## monoclinic HfO2 [P21/c], La on Hf's site next to a vacancy of O
HSE06 results
(-2/-1) defect level above the top of the valence band: 5.49 eV
(-2/-1) defect level below the bottom of the conduction band: 0.19 eV

## Sc2SnSe6 [P-31m]
r2SCAN+rVV10 results
net magnetic moment μ: 0.00 Bohr magnetons per atom

## C<sub>8</sub>H<sub>4</sub>F<sub>4</sub>N<sub>2</sub>O [P-1]
r2SCAN+rVV10 results
distance between the nearest hydrogen and nitrogen atoms: 1.04 Å
distance between the nearest carbon and hydrogen atoms: 1.09 Å
distance between the nearest carbon and oxygen atoms: 1.24 Å
distance between the nearest carbon and fluorine atoms: 1.33 Å
distance between the nearest carbon and nitrogen atoms: 1.37 Å

## LaRu<sub>2</sub>GaC [Cmcm]
r²SCAN results
C11: 207 GPa
C12: 97.3 GPa
C13: 134 GPa
C22: 245 GPa
C23: 107 GPa
C33: 215 GPa

## HfCuAl [Imm2]
r²SCAN results
ρλ product along the least favorable axis: 22.3 ×10⁻¹⁶ Ω m²

## a-As<sub>14</sub>Sb<sub>36</sub>Se<sub>50</sub>
r2SCAN+rVV10 results
remark: a learned potential made the glass
density d: 5.15 g/cm³

## TaNiP [Pnma], electrons
HSE06 with spin–orbit coupling results
thermoelectric power at 300 K and a carrier density of 1e+18 cm⁻³: 30 μV/K
thermoelectric power at 300 K and a carrier density of 1e+19 cm⁻³: 28 μV/K
thermoelectric power at 300 K and a carrier density of 1e+20 cm⁻³: 5 μV/K
thermoelectric power at 300 K and a carrier density of 1e+21 cm⁻³: -39 μV/K

## dicobalt nitride [Pnnm], shear strain of +5.4% between the [010] and [100] directions
PBEsol results
lowest Γ-point phonon frequency excluding acoustic modes (imaginary reported as negative): 111.2 1/cm